Simulation summary

r²SCAN+rVV10 gives beta-Ag$_{2}$HgI$_{4}$ a C16 of 0.3 GPa.
DFT (r2SCAN) gives YRuO4 (space group Pc) a shear modulus G of 64 GPa and an elastic modulus (E) of 169 GPa.
rVV10 predicts that O$_{2}$PbSr (space group Pmc2$_{1}$) has a formation energy per atom of -2.10 eV per atom.
DFT (r2SCAN) predicts that Hf$_{3}$Ni$_{2}$Si$_{3}$ (space group Cmcm) has an incompressibility of 179 GPa.
HSE06+SOC predicts that conduction-band electrons in BaO$_{3}$Ti (space group C222$_{1}$) has a thermopower at 600 K for a doping level of 1e+18 cm⁻³ of -558 μV K⁻¹, a thermopower at 600 K for a doping level of 1e+19 cm⁻³ of -361 μV K⁻¹, a thermopower at 600 K for a doping level of 1e+20 cm⁻³ of -177 μV K⁻¹ and a thermopower at 600 K for a doping level of 1e+21 cm⁻³ of -92 μV K⁻¹.
DFT (r2SCAN) predicts that Cs2PtF6 (space group Fm-3m) has a C11 of 26.9 GPa, a C12 of 12.4 GPa and a C44 of 7.3 GPa.
DFT (r2SCAN) predicts that Al$_{2}$HfTi (space group P4/mmm) has a formation energy per atom of -0.41 eV per atom.
DFT (r2SCAN) predicts that Cu$_{10}$SrY (space group Pmmm) has a lightness in the CIE L*a*b* color space of 82, a CIELAB a* of 3, a CIE 1976 b* coordinate of 7 and a chroma C* of 8.
DFT (r2SCAN) gives Ba$_{2}$In$_{3}$MgSn$_{4}$ (space group P$\bar{4}$m2) a Ba 5d contribution to N(E$_{F}$) in states per eV per Ba atom of 0.21, an In 5s contribution to N(E$_{F}$) in states per eV per In atom of 0.10, an In 5p contribution to N(E$_{F}$) in states per eV per In atom of 0.19, a Sn 5s contribution to N(E$_{F}$) in states per eV per Sn atom of 0.052 and a Sn 5p contribution to N(E$_{F}$) in states per eV per Sn atom of 0.26.
DFT (r2SCAN) gives the (221) surface of Ni$_{5}$Ru$_{2}$ (space group C2/c) a work function of 4.88 eV.
DFT (r2SCAN) predicts that Mg$_{2}$Pt$_{23}$Ti$_{3}$ (space group P2/m) has a shear modulus G of 81 GPa and an elastic modulus (E) of 217 GPa.
r²SCAN+rVV10 predicts that amorphous Hf54La24Al11Ti11 oxide (remark: a learned potential made the glass) has an average Z*(Al) of 2.99 e, an average Z*(Hf) of 4.90 e, an average Z*(La) of 4.26 e, an average Z*(O) of -2.47 e and an average Z*(Ti) of 4.59 e.
DFT (r2SCAN) gives AuFePd$_{6}$ (space group P4/mmm) a volume per atom of 15.0 Å³ per atom.
DFT (PBEsol) predicts that LiS$_{2}$Sm (space group R$\bar{3}$m) has a v$_{L}$ (polycrystal) of 4.177 km/s, a polycrystalline shear wave velocity of 2.333 km/s and a Debye temperature derived from elastic moduli of 283.1 K.
DFT (r2SCAN) gives Zr5C4N (space group Immm) a mean imaginary dielectric constant ε₂ due to interband transitions at wavelengths of 800 to 2500 nm of 9.7.
DFT (r2SCAN) gives AsCdGeP (space group I2$_{1}$2$_{1}$2$_{1}$) a conduction-band density-of-states effective mass of 0.062 m_0, a CB effective density of states at 300 K of 3.9e+17 cm^-3, an energy separation to the next conduction band of 0.84 eV, an effective hole mass of 0.30 m_0, a hole density-of-states effective mass of 0.34 m_0 and a N$_{V}$ (300 K) of 5e+18 cm^-3.
r²SCAN+rVV10 gives a cubic strontium titanate (110)/monoclinic dicopper tin trisulfide (010) junction a work of separation of 1.16 J/m², a shortest distance across the interface of 2.14 Å and an interface dipole (ID) of -0.824 eV.
r²SCAN+rVV10 gives defect chalcopyrite CdIn$_{2}$Se$_{4}$ (space group I$\bar{4}$) a formation energy per atom of -0.71 eV per atom.
DFT (r2SCAN) predicts that MgRh$_{2}$Si (space group Fm$\bar{3}$m) (remark: metallic, and in good metals electrons carry most of the heat) has an electronic heat conductivity λ$_{e}$ at 300 K by the Wiedemann–Franz–Lorenz law of 110 W m⁻¹ K⁻¹, a K/μ of 2.19, a v$_{l}$ of 6.30 km/s, a transverse sound velocity of 3.35 km/s, an average elastic wave velocity v$_{m}$ of 3.75 km/s, a Debye temperature of 472 K and an amorphous limit of the lattice thermal conductivity of 1.3 W m⁻¹ K⁻¹.
hybrid DFT (HSE06) predicts that BeSi4O9 (space group C2) (carriers: electrons) has a smallest vertical energy difference, up to 5 eV, between the electron band and the next band near the conduction band edge in HSE06 of 0.84 eV.
r²SCAN+rVV10 predicts that C$_{2}$H$_{8}$NO$_{3}$P (space group P2$_{1}$2$_{1}$2$_{1}$) has an average Bader volume of C of 9.4 Å3, an average Bader volume of H of 4.4 Å3, an average Bader volume of P of 3.5 Å3, an average Bader volume of O of 17.7 Å3 and an average Bader volume of N of 13.2 Å3.
PBEsol with the coupling to phonons gives N$_{4}$ScYZr$_{2}$ (space group R$\bar{3}$m) a γ of 6.30 mJ/(mol K²).
DFT (r2SCAN) gives Cu$_{3}$Ga$_{3}$Ti$_{2}$ (space group Pmmm) a reflectivity (450 nm) of 43 %, a reflectivity (550 nm) of 43 %, a reflectivity (633 nm) of 44 % and a reflectivity (650 nm) of 44 %.
DFT (r2SCAN) predicts that Ag$_{3}$SnTe$_{3}$ (space group R$\bar{3}$) has a magnetization M of 0.00 Bohr magnetons per atom.
DFT (r2SCAN) gives CMoW (space group P2$_{1}$/c) an EFG tensor eigenvalue V$_{zz}$ for C of -0.31 ×10²¹ V/m² and an EFG asymmetry parameter η at the C site of 0.91.
DFT (PBEsol) gives Mg$_{3}$Zr$_{2}$ (space group R$\bar{3}$m) (ε$_{biax}$ = +2% in the (0001) plane) a lowest zone-center optical phonon frequency (negative if imaginary) of 65.29 cm-1.
DFT (r2SCAN) gives Ca$_{3}$ScSe$_{4}$ (space group P4/mmm) an absorption cross section per unit volume of a small sphere in water from 400 to 700 nm of 1.4 μm²/μm³ and an absorption cross section per unit volume of a small sphere in water from 700 to 1350 nm of 14 μm²/μm³.
DFT (PBEsol) predicts that Al$_{2}$Ga$_{2}$N$_{3}$P (space group P3m1) (ε$_{biax}$ = -0.8% in the (0001) plane) has a density of states within about 0.2 eV of the Fermi energy of 0.071 states/eV per atom, a strain energy of 1.543 meV per atom and an average in-plane normal stress (+ tensile, − compressive) of -2.459 GPa.
hybrid DFT (HSE06) gives KNaMgSnSe4 (space group P2/c) a calculated band gap of 1.64 eV.
hybrid DFT (HSE06) gives P vacancy in Mg2P2Se6 (space group R-3) a (0/+) charge transition level above the VBM of 1.82 eV, a (0/+) charge transition level below the CBM of 1.19 eV, a (−/0) charge transition level above the VBM of 2.01 eV, a (−/0) charge transition level below the CBM of 1.00 eV, a (3−/−) charge transition level above the VBM of 2.38 eV and a (3−/−) charge transition level below the CBM of 0.63 eV.
r²SCAN+SOC predicts that orthorhombic AgO$_{3}$Ta has a spin-orbit-induced spin splitting in the valence band of 0.00 meV, a VB spin-splitting coefficient α of 0.00 eV Å, a conduction-band spin splitting Δ$_{c}$ of 0.00 meV and a CB spin-splitting coefficient α of 0.00 eV Å.
DFT (r2SCAN) predicts that Ge$_{4}$Ni$_{3}$PdY$_{2}$ (space group P$\bar{4}$m2) has a DOS at the Fermi level of 0.52 per eV per atom.